Computed values

crystal, symmetry, functional, magnetic moment [Bohr magnetons per atom]
B4 Hf1 Ta2, Immm, DFT (PBE), 0.00
In1 O6 Sb1 Ti1, P4_2nm, HSE06 hybrid DFT, 0.00
Ce3GeSi5, P-62m, DFT (PBE), 0.00
Co3Al3Si4, Im-3m, r2SCAN meta-GGA, 0.00